CoAs2 in P21/c was studied in DFT (r2SCAN), where its root-mean-square displacement of Co along one axis at 298 K equals 0.057 Å and its root-mean-square displacement of As along one axis at 298 K equals 0.062 Å.

Within r2SCAN+rVV10, ordered MgTe₀.₅Se₀.₅ in I4̄2d, No. 122 is found to have a root-mean-square displacement of Mg along one axis at 298 K of 0.131 Å, a root-mean-square displacement of Te along one axis at 298 K of 0.123 Å and a root-mean-square displacement of Se along one axis at 298 K of 0.119 Å.

CaZn13 in Fm-3c was studied in DFT (r2SCAN), where its root-mean-square displacement of Ca along one axis at 298 K equals 0.118 Å and its root-mean-square displacement of Zn along one axis at 298 K equals 0.096 Å.

Ir₃Ge₇ in Im3̄m, No. 229 was studied in DFT (r2SCAN), where its root-mean-square displacement of Ir along one axis at 298 K equals 0.054 Å and its root-mean-square displacement of Ge along one axis at 298 K equals 0.070 Å.

SrCo₂(AsO₄)₂ in P1̄, No. 2 was studied in r2SCAN+U, where its root-mean-square displacement of Sr along one axis at 298 K equals 0.094 Å, its root-mean-square displacement of Co along one axis at 298 K equals 0.092 Å, its root-mean-square displacement of As along one axis at 298 K equals 0.078 Å and its root-mean-square displacement of O along one axis at 298 K equals 0.103 Å.

Within DFT (r2SCAN), RuIrO₄ in Cmmm, No. 65 is found to have a root-mean-square displacement of Ru along one axis at 298 K of 0.047 Å, a root-mean-square displacement of Ir along one axis at 298 K of 0.044 Å and a root-mean-square displacement of O along one axis at 298 K of 0.063 Å.

Ti₃SiO in Cmcm, No. 63 was studied in DFT (r2SCAN), where its root-mean-square displacement of Ti along one axis at 298 K equals 0.061 Å, its root-mean-square displacement of Si along one axis at 298 K equals 0.064 Å and its root-mean-square displacement of O along one axis at 298 K equals 0.065 Å.

Within r2SCAN+rVV10, Mg₂ZnBi₂ in Ibam, No. 72 is found to have a root-mean-square displacement of Mg along one axis at 298 K of 0.150 Å, a root-mean-square displacement of Zn along one axis at 298 K of 0.146 Å and a root-mean-square displacement of Bi along one axis at 298 K of 0.129 Å.

1111-type CaFeAsF was studied in DFT (r2SCAN), where its root-mean-square displacement of Ca along one axis at 298 K equals 0.093 Å, its root-mean-square displacement of Fe along one axis at 298 K equals 0.086 Å, its root-mean-square displacement of As along one axis at 298 K equals 0.085 Å and its root-mean-square displacement of F along one axis at 298 K equals 0.097 Å.

Within DFT (r2SCAN), Ca3Ta2O8 in Cmce is found to have a root-mean-square displacement of Ca along one axis at 298 K of 0.086 Å, a root-mean-square displacement of Ta along one axis at 298 K of 0.073 Å and a root-mean-square displacement of O along one axis at 298 K of 0.097 Å.

Ba₃CoRu₂O₉ in Cmcm, No. 63 was studied in r2SCAN+U, where its root-mean-square displacement of Ba along one axis at 298 K equals 0.084 Å, its root-mean-square displacement of Co along one axis at 298 K equals 0.070 Å, its root-mean-square displacement of Ru along one axis at 298 K equals 0.061 Å and its root-mean-square displacement of O along one axis at 298 K equals 0.090 Å.

Within r2SCAN+rVV10, trigonal Te in P3121 is found to have a root-mean-square displacement of Te along one axis at 298 K of 0.123 Å.